Computed values

formula & space group & theory & result \\
\hline
GeSnC & I41md & PET-MAD-S 1.6 (machine-learned potential) & formation energy from the elements 0.72 eV per atom \\
Na4Ni(P2O7)F2 & Imma & r2SCAN+U & formation energy from the elements -2.50 eV per atom \\
Mn₆N (manganese nitride) & P3̄1m & r²SCAN & lowest optical phonon frequency at Γ (imaginary shown as negative) 179.6 1/cm \\
Ti₃Ni₇As₄ (titanium nickel arsenide) & C2/m & r²SCAN & elastic tensor component C44 79.7 GPa; elastic tensor component C55 67.8 GPa; elastic tensor component C66 75.7 GPa; elastic tensor component C15 -13.4 GPa; elastic tensor component C25 -5.3 GPa; elastic tensor component C35 7.4 GPa \\
InPS₄ & C2/m & r2SCAN+rVV10 shifted to the HSE06 gap & calculated absorption onset relative to the band gap 0.42 eV; direct absorption onset at α = 10 μm⁻¹ 3.39 eV; α at 589 nm (direct transitions only) 0.00 per μm; ideal solar cell efficiency for a 0.5 μm thick absorber with direct absorption only 7.3 % \\
intermetallic MoRu₃Ga₂ & P4/mmm & r²SCAN & Mo 4d PDOS per atom integrated over occupied states 5.0; DOS-weighted average of E − EF over occupied Mo 4d states -3.33 eV; Ru 4d PDOS per atom integrated over occupied states 7.4; DOS-weighted average of E − EF over occupied Ru 4d states -2.61 eV; Ga 4s PDOS per atom integrated over occupied states 1.0; DOS-weighted average of E − EF over occupied Ga 4s states -7.64 eV \\
Cr₂ZrTe₄ (chromium zirconium telluride) & C2/m & r2SCAN+rVV10 & chromium site moment 3.52 μB; zirconium site moment 0.43 μB \\
PbBaBr₂F₂ & P4mm & r²SCAN & ab-plane hole mass 2.5 mₑ; hole mass parallel to the c-axis 13 mₑ \\